First-principles data

Calculations on Li3 Mg1 Zn1 (space group Cmcm) with r2SCAN yield a unit cell volume (Z = 4) of 357.0 Å³.